Computed values

- lithium metatitanate (Immm): r2SCAN+U density 3.54 g/cm^3, energy above the lowest-energy combination of other phases 18 meV/atom; vs experiment: Li2TiO3 (C2/c): density = 3.43 g/cm³
- Ga2SrBaSi2 (P4mm): r2SCAN density 4.398 g/cm^3, mean NN distance 2.858 angstrom, lattice parameter a 4.628 angstrom, lattice constant c 7.415 angstrom, average nearest-neighbor distance at the 4-coordinate Si site 2.669 angstrom
- Bi4InCuBa4 (P21/c): r2SCAN density 6.70 g/cm^3, energy above the lowest-energy combination of other phases 29 meV/atom, cohesive energy per atom 3.25 eV per atom
- GaGePN4 (R3): r2SCAN density 4.75 g/cm^3, energy above the lowest-energy combination of other phases -75 meV/atom, cohesive energy per atom 4.66 eV per atom
- Mo5Ru (P-3m1): r2SCAN+rVV10 density 10.57 g/cm^3, energy above the lowest-energy combination of other phases 120 meV/atom, cohesive energy per atom 5.97 eV per atom, density of states at the Fermi level 1.13 per eV per atom
- amorphous Ge39Si15Se46: a learned potential density 4.191 g/cm^3, number of atoms per unit volume 36.654 atoms/nm³, ⟨r⟩ 3.088
- Ti3PtSr4O12 (P4/mmm), treated as non-magnetic: r2SCAN density 6.09 g/cm^3, cohesive energy per atom 6.06 eV per atom
- non-crystalline Hf0.42Zr0.3Ti0.28O2: r2SCAN+rVV10 (remark: a learned potential made the glass) density 6.894 g/cm^3, tensile modulus 143.263 GPa, average cation coordination number 6.380, average bond length 2.079 angstrom, formation energy E_f -3.587 eV per atom
- B2OS2 (R-3m): rev-vdW-DF2 density 2.62 g/cm^3, energy above the lowest-energy combination of other phases 7 meV/atom
- Co3Mn5 (Cmmm): r2SCAN density 7.66 g/cm^3, energy above the lowest-energy combination of other phases 53 meV/atom, cohesive energy per atom 3.95 eV per atom, density of states at the Fermi level 0.25 per eV per atom
- amorphous B61Si28Zr11 oxide: r2SCAN+rVV10 (remark: a learned potential made the glass) density 2.383 g/cm^3, tensile modulus 39.422 GPa, average cation coordination number 3.594, average bond length 1.566 angstrom, formation energy E_f -2.774 eV per atom
- non-crystalline Ti0.47Si0.31Nb0.22O2.11: r2SCAN+rVV10 (remark: a learned potential made the glass) density 3.42 g/cm^3